1. orthorhombic NiPt₂ in Pnma: DFT-r2SCAN density of states at the Fermi energy including spin-orbit interaction 0.96 per eV per atom, cohesive energy including spin-orbit coupling 5.04 eV atom⁻¹
2. tetragonal Sc₂Mg₂Cu₂AuZn in P-4m2: DFT-r2SCAN position of the reflectivity dip 440 nm, minimum reflectance of the dip 37 %
3. tetragonal YAgZnAl₂ in I4mm: HSE12s mean density of states in a window of roughly ±0.2 eV centred on E_F 0.364 states/eV per atom
4. orthorhombic yttrium metaborate in Ibam, substitutional fluorine impurity at the oxygen site (F_O), site 8j at 0.07 0.16 0, in the growth that favours it most: r2SCAN with HSE06 band edges charge-state +1 formation energy (E_F at the VB maximum) -2.47 eV, charge-state 0 formation energy (E_F at the VB maximum) 2.55 eV, charge-state -1 formation energy (E_F at the VB maximum) 6.67 eV
5. orthorhombic NbRh in Pmma: HSEsol mean density of states in a window of roughly ±0.4 eV centred on E_F 0.687 states/eV per atom
6. monoclinic Bi₂ZnVO₆ in Cm: r2SCAN+U distance to the convex hull 28 meV atom⁻¹, theoretical density 7.74 g/cm³, formation energy with SOC -1.697 eV atom⁻¹
7. orthorhombic Ba₅In₄Te₄S₇ in Imm2: r2SCAN+rVV10 formation energy from the elements -1.57 eV atom⁻¹
8. triclinic TiSn₄O₁₀ in P-1: DFT-r2SCAN effective electron mass at 25° to the [01−1] direction 1.3 m0, effective electron mass at 31° to the [110] direction 2.6 m0, effective electron mass at 26° to the [1−10] direction 3.1 m0